DFT results

ordered Ta₀.₄₃₇₅Nb₀.₅₆₂₅ [#221] by DFT (r2SCAN) -> formation energy relative to the convex hull 11 meV atom⁻¹, cohesive energy per atom 7.09 eV atom⁻¹, Fermi-level density of states 1.34 per eV per atom, γ_bare 3.16 mJ/(mol K²), calculated density 12.09 g/cc, formation energy per atom including spin-orbit coupling 0.000 eV atom⁻¹
Sr2Mn2Ni15 [R-3m] by DFT (r2SCAN) -> formation energy relative to the convex hull 58 meV atom⁻¹, cohesive energy per atom 4.24 eV atom⁻¹, Fermi-level density of states 0.94 per eV per atom, γ_bare 42.0 mJ/(mol K²), calculated density 7.73 g/cc
Nb₅Mo₄Ni [#123] by DFT (r2SCAN) -> formation energy relative to the convex hull 48 meV atom⁻¹, cohesive energy per atom 6.03 eV atom⁻¹, Fermi-level density of states 0.74 per eV per atom, γ_bare 17.5 mJ/(mol K²), calculated density 9.25 g/cc
CoMn4O8 [C2/m] by r²SCAN+U -> formation energy relative to the convex hull 89 meV atom⁻¹, Fermi-level density of states 0.017 per eV per atom, γ_bare 0.5 mJ/(mol K²), calculated density 4.61 g/cc
SrLa4Ag5 [P4/mmm] by DFT (r2SCAN) -> formation energy relative to the convex hull 16 meV atom⁻¹, cohesive energy per atom 3.44 eV atom⁻¹, Fermi-level density of states 0.73 per eV per atom, γ_bare 17.1 mJ/(mol K²), calculated density 6.97 g/cc
Nb₂Pd [#129] by DFT (r2SCAN) -> formation energy relative to the convex hull 12 meV atom⁻¹, cohesive energy per atom 5.89 eV atom⁻¹, Fermi-level density of states 0.76 per eV per atom, γ_bare 5.37 mJ/(mol K²), calculated density 9.52 g/cc
HfWZn₄ [#216] by DFT (r2SCAN) -> formation energy relative to the convex hull 60 meV atom⁻¹, cohesive energy per atom 3.49 eV atom⁻¹, Fermi-level density of states 0.43 per eV per atom, γ_bare 6.00 mJ/(mol K²), calculated density 11.77 g/cc, formation energy per atom including spin-orbit coupling -0.116 eV atom⁻¹
SrTcMnP₂ [#119] by DFT (r2SCAN) -> formation energy relative to the convex hull 12 meV atom⁻¹, cohesive energy per atom 4.52 eV atom⁻¹, Fermi-level density of states 0.35 per eV per atom, γ_bare 4.15 mJ/(mol K²), calculated density 5.40 g/cc
V₆SiC₃ [#11] by DFT (r2SCAN) -> formation energy relative to the convex hull 91 meV atom⁻¹, cohesive energy per atom 6.10 eV atom⁻¹, Fermi-level density of states 0.54 per eV per atom, γ_bare 12.8 mJ/(mol K²), calculated density 5.68 g/cc
Sr₆GaN [#12] by r²SCAN+rVV10 -> formation energy relative to the convex hull 85 meV atom⁻¹, cohesive energy per atom 2.75 eV atom⁻¹, Fermi-level density of states 0.66 per eV per atom, γ_bare 12.40 mJ/(mol K²), calculated density 3.26 g/cc
La₃MgZn [#63] by DFT (r2SCAN) -> formation energy relative to the convex hull 44 meV atom⁻¹, cohesive energy per atom 3.15 eV atom⁻¹, Fermi-level density of states 0.82 per eV per atom, γ_bare 9.60 mJ/(mol K²), calculated density 5.47 g/cc
Zr4Nb2Ge3C3 [C2/c] by DFT (r2SCAN) -> formation energy relative to the convex hull 36 meV atom⁻¹, cohesive energy per atom 6.65 eV atom⁻¹, Fermi-level density of states 0.39 per eV per atom, γ_bare 11.2 mJ/(mol K²), calculated density 7.09 g/cc
SrY3Ir [P21/m] by DFT (r2SCAN) -> formation energy relative to the convex hull 86 meV atom⁻¹, cohesive energy per atom 4.65 eV atom⁻¹, Fermi-level density of states 0.86 per eV per atom, γ_bare 10.15 mJ/(mol K²), calculated density 5.64 g/cc, formation energy per atom including spin-orbit coupling -0.386 eV atom⁻¹
Zr₃FePd₁₂ [#123] by DFT (r2SCAN) -> formation energy relative to the convex hull 0.0 meV atom⁻¹, cohesive energy per atom 5.11 eV atom⁻¹, Fermi-level density of states 0.11 per eV per atom, γ_bare 4.2 mJ/(mol K²), calculated density 10.68 g/cc
Y₃Cu₂B₂N₃ [#139] by DFT (r2SCAN) -> formation energy relative to the convex hull 51 meV atom⁻¹, cohesive energy per atom 5.90 eV atom⁻¹, Fermi-level density of states 0.25 per eV per atom, γ_bare 6.0 mJ/(mol K²), calculated density 6.14 g/cc
CeU4CN4 [R-3m] by DFT (r2SCAN) -> formation energy relative to the convex hull 17 meV atom⁻¹, cohesive energy per atom 6.56 eV atom⁻¹, Fermi-level density of states 0.91 per eV per atom, γ_bare 21.5 mJ/(mol K²), calculated density 12.64 g/cc, formation energy per atom including spin-orbit coupling -1.344 eV atom⁻¹
HfNbNi₁₄ [#123] by DFT (r2SCAN) -> formation energy relative to the convex hull 50 meV atom⁻¹, cohesive energy per atom 5.02 eV atom⁻¹, Fermi-level density of states 0.69 per eV per atom, γ_bare 26.1 mJ/(mol K²), calculated density 9.89 g/cc, formation energy per atom including spin-orbit coupling -0.147 eV atom⁻¹
filled skutterudite YbCo₄P₁₂ by DFT (r2SCAN) -> formation energy relative to the convex hull 69 meV atom⁻¹, cohesive energy per atom 4.18 eV atom⁻¹, Fermi-level density of states 0.47 per eV per atom, γ_bare 19.0 mJ/(mol K²), calculated density 5.55 g/cc, formation energy per atom including spin-orbit coupling -0.553 eV atom⁻¹
Mg2AgAu4In [R-3m] by DFT (r2SCAN) -> formation energy relative to the convex hull 20 meV atom⁻¹, cohesive energy per atom 3.18 eV atom⁻¹, Fermi-level density of states 0.25 per eV per atom, γ_bare 4.72 mJ/(mol K²), calculated density 12.21 g/cc, formation energy per atom including spin-orbit coupling -0.386 eV atom⁻¹
ScZrPt₂Zn₂ [#164] by DFT (r2SCAN) -> formation energy relative to the convex hull 91 meV atom⁻¹, cohesive energy per atom 4.88 eV atom⁻¹, Fermi-level density of states 0.51 per eV per atom, γ_bare 7.26 mJ/(mol K²), calculated density 10.75 g/cc, formation energy per atom including spin-orbit coupling -0.867 eV atom⁻¹
Ba6RhF [C2/m] by r²SCAN+rVV10 -> formation energy relative to the convex hull 83 meV atom⁻¹, cohesive energy per atom 3.34 eV atom⁻¹, Fermi-level density of states 0.68 per eV per atom, γ_bare 12.88 mJ/(mol K²), calculated density 4.33 g/cc
Ba₃Ni₂Zn₄ [#12] by DFT (r2SCAN) -> formation energy relative to the convex hull 106 meV atom⁻¹, cohesive energy per atom 2.47 eV atom⁻¹, Fermi-level density of states 0.69 per eV per atom, γ_bare 14.58 mJ/(mol K²), calculated density 5.79 g/cc
Pd₈SnAs₂ [#2] by DFT (r2SCAN) -> formation energy relative to the convex hull 20 meV atom⁻¹, cohesive energy per atom 4.22 eV atom⁻¹, Fermi-level density of states 0.34 per eV per atom, γ_bare 8.9 mJ/(mol K²), calculated density 10.67 g/cc, formation energy per atom including spin-orbit coupling -0.415 eV atom⁻¹
BaPdGe₂ [#59] by DFT (r2SCAN) -> formation energy relative to the convex hull 17 meV atom⁻¹, cohesive energy per atom 4.14 eV atom⁻¹, Fermi-level density of states 0.30 per eV per atom, γ_bare 2.84 mJ/(mol K²), calculated density 6.66 g/cc
Sr₂AuGaP [#11] by r²SCAN+rVV10 -> formation energy relative to the convex hull 87 meV atom⁻¹, cohesive energy per atom 3.73 eV atom⁻¹, Fermi-level density of states 0.34 per eV per atom, γ_bare 4.00 mJ/(mol K²), calculated density 5.88 g/cc, formation energy per atom including spin-orbit coupling -0.884 eV atom⁻¹
CaAgAu [#44] by DFT (r2SCAN) -> formation energy relative to the convex hull 31 meV atom⁻¹, cohesive energy per atom 3.34 eV atom⁻¹, Fermi-level density of states 0.32 per eV per atom, γ_bare 2.25 mJ/(mol K²), calculated density 8.45 g/cc, formation energy per atom including spin-orbit coupling -0.549 eV atom⁻¹
NiPd₉Zn₂ [#123] by DFT (r2SCAN) -> formation energy relative to the convex hull 44 meV atom⁻¹, cohesive energy per atom 3.91 eV atom⁻¹, Fermi-level density of states 1.04 per eV per atom, γ_bare 29.4 mJ/(mol K²), calculated density 11.07 g/cc
Ba₃Fe₂ScO₉ [#164] by r²SCAN+U -> formation energy relative to the convex hull 37 meV atom⁻¹, Fermi-level density of states 0.25 per eV per atom, γ_bare 8.8 mJ/(mol K²), calculated density 6.14 g/cc
Ca₃Pd₂In₉ [#71] by DFT (r2SCAN) -> formation energy relative to the convex hull 51 meV atom⁻¹, cohesive energy per atom 3.10 eV atom⁻¹, Fermi-level density of states 0.28 per eV per atom, γ_bare 9.2 mJ/(mol K²), calculated density 6.80 g/cc
FeRu₂Ir₉ [#123] by DFT (r2SCAN) -> formation energy relative to the convex hull 1 meV atom⁻¹, cohesive energy per atom 6.85 eV atom⁻¹, Fermi-level density of states 0.75 per eV per atom, γ_bare 21.1 mJ/(mol K²), calculated density 19.72 g/cc, formation energy per atom including spin-orbit coupling -0.072 eV atom⁻¹
RhAgSn₄ [#140] by DFT (r2SCAN) -> formation energy relative to the convex hull 75 meV atom⁻¹, cohesive energy per atom 3.69 eV atom⁻¹, Fermi-level density of states 0.31 per eV per atom, γ_bare 4.32 mJ/(mol K²), calculated density 8.74 g/cc, formation energy per atom including spin-orbit coupling -0.124 eV atom⁻¹
HfCuAs₂ [#129] by DFT (r2SCAN) -> formation energy relative to the convex hull 79 meV atom⁻¹, cohesive energy per atom 4.55 eV atom⁻¹, Fermi-level density of states 0.36 per eV per atom, γ_bare 3.40 mJ/(mol K²), calculated density 9.75 g/cc, formation energy per atom including spin-orbit coupling -0.549 eV atom⁻¹